We ran r2SCAN+rVV10 on Cs2AgInCl6 double perovskite (Fm-3m) and found that its vibrational Helmholtz energy A_vib at 50 K is 20 meV atom⁻¹, its vibrational Helmholtz energy A_vib at 100 K is 13 meV atom⁻¹, its vibrational Helmholtz energy A_vib at 200 K is -16 meV atom⁻¹, its vibrational Helmholtz energy A_vib at 298 K is -57 meV atom⁻¹, its vibrational Helmholtz energy A_vib at 600 K is -225 meV atom⁻¹ and its vibrational Helmholtz energy A_vib at 1000 K is -507 meV atom⁻¹.
When a Se dopant on a S site in AgHS (Aem2) (1 in 8) is calculated with GW (G₀W₀@r2SCAN), the calculated width of the largest electronic gap close to EF is 3.127 eV and the calculated HOMO-LUMO gap is 3.127 eV.
When an O vacancy defect in SnB2O3F2 (P31m) is calculated with r2SCAN+rVV10 with HSE06 band edges (remark: further charges may be stable), the zero-phonon energy for hole capture at a centre of charge +1 is 2.92 eV, the dFC (hole capture, initial charge state +1) is 1.73 eV, the average phonon energy ⟨ħω⟩ for hole trapping at a defect of charge +1 is 70 meV, the classical activation energy for non-radiative capture of a hole by the defect with charge +1 is 0.21 eV, the luminescence band maximum for radiative capture of a hole by the defect with charge +1 is 1.19 eV and the emission FWHM at 300 K for hole capture in charge state +1 is 0.88 eV.
We ran RPA@r2SCAN on LiO2 (Fm-3m) and found that its ΔEf is 0.0 eV/atom.
We ran DFT (r2SCAN) on BaPtSeO6 (P312) and found that its electric field gradient Vzz at Ba is -20.5 ×10²¹ V/m², its electric field gradient asymmetry η at the barium nucleus is 0.00, its magnitude of CQ(Ba) is 117 MHz, its highest Ba NQR frequency is 58.4 MHz, its electric field gradient Vzz at Se is 4.11 ×10²¹ V/m² and its electric field gradient asymmetry η at the selenium nucleus is 0.00.
We ran DFT (r2SCAN) on Fe3Co (P4/nmm) and found that its Fermi-level density of states is 0.45 per eV per atom.
When the (10-14) surface of Sc2AsS (R-3m) (ending in Sc2AsS over Sc2AsS) is calculated with DFT (r2SCAN), the work function φ is 3.2 eV.
When FrCuHfSe3 (P2_1/m) is calculated with r2SCAN+rVV10, the energy above the convex hull is 0.0 meV atom⁻¹, the theoretical density is 7.02 g cm⁻³ and the energy of formation including the spin-orbit interaction is -1.282 eV/atom.